According to DFT-PBEsol, V3Rh2Pt (P4/mmm) has a frequency of the lowest Γ-point optical mode (negative values denote imaginary frequencies) of 83.17 1/cm.
According to DFT-PBEsol, InGa2AlN2As2 (Pm) (at 4 GPa) has a frequency of the lowest Γ-point optical mode (negative values denote imaginary frequencies) of 42.98 1/cm.
At the r2SCAN+D3(BJ) level, Hf2 S1 Se5 Sn1 (P3m1, #156) (+0.8% uniaxial strain along [11-20]) shows a frequency of the lowest Γ-point optical mode (negative values denote imaginary frequencies) of 17.30 1/cm.
According to PET-MAD-S 1.6 (machine-learned potential), Mg5 Si1 (P-62m, #189) has a frequency of the lowest Γ-point optical mode (negative values denote imaginary frequencies) of 131.8 1/cm.
According to r2SCAN+D4, Cu1 K4 O2 Rb1 Te1 (P4/mmm, #123) has a frequency of the lowest Γ-point optical mode (negative values denote imaginary frequencies) of 64.99 1/cm, an average high-frequency dielectric constant of 3.221 and a long-wavelength index of refraction (isotropic average) of 1.795.
At the DFT-PBEsol level, Mg2 Sr1 Y1 (P4/mmm, #123) shows a frequency of the lowest Γ-point optical mode (negative values denote imaginary frequencies) of 89.24 1/cm.
At the DFT-PBEsol level, As3 Ga1 In4 Sb2 (R3m, #160) shows a frequency of the lowest Γ-point optical mode (negative values denote imaginary frequencies) of 26.48 1/cm.
At the PET-MAD-S 1.6 (machine-learned potential) level, In1 Pd7 (I4/mmm, #139) (+2% uniaxial strain along [100]) shows a frequency of the lowest Γ-point optical mode (negative values denote imaginary frequencies) of 90.93 1/cm.
According to DFT-PBEsol, Ca4 Cl1 I1 N2 (R-3m, #166) (+2.4% biaxial strain in the (11-20) plane, other dimensions held) has a frequency of the lowest Γ-point optical mode (negative values denote imaginary frequencies) of 55.33 1/cm.
According to DFT-r2SCAN, Pb2O3 (P21/c) has a frequency of the lowest Γ-point optical mode (negative values denote imaginary frequencies) of 40.65 1/cm, an average high-frequency dielectric constant of 6.519 and a long-wavelength index of refraction (isotropic average) of 2.553.
According to GFN1-xTB (tight binding), SnGe8Si3 (P3m1) has a frequency of the lowest Γ-point optical mode (negative values denote imaginary frequencies) of 26.50 1/cm.
At the PET-OMat-S (machine-learned potential) level, Al2 In1 Ni3 (P4/mmm, #123) shows a frequency of the lowest Γ-point optical mode (negative values denote imaginary frequencies) of 97.81 1/cm.
According to DFT-r2SCAN, Au2 Cu1 Ni1 Sn2 (Immm, #71) has a frequency of the lowest Γ-point optical mode (negative values denote imaginary frequencies) of 50.97 1/cm.
According to DFT-HSE06, Ge4 Hf1 Nb2 V4 Zr1 (I4mm, #107) has a frequency of the lowest Γ-point optical mode (negative values denote imaginary frequencies) of 94.79 1/cm.
At the DFT-r2SCAN level, Ba4SeTe3 (Cmmm) shows a frequency of the lowest Γ-point optical mode (negative values denote imaginary frequencies) of 44.74 1/cm, a Tr(κ_L)/3 at room temperature of 4.096 W m⁻¹ K⁻¹ and an isotopically pure lattice thermal conductivity κ_pure at room temperature, averaged over x, y and z of 4.157 W m⁻¹ K⁻¹.
At the MACE-MPA-0 (machine-learned potential) level, Al4 Co1 Pt2 (R-3m, #166) (+1.2% biaxial strain in the (0001) plane) shows a frequency of the lowest Γ-point optical mode (negative values denote imaginary frequencies) of 66.99 1/cm.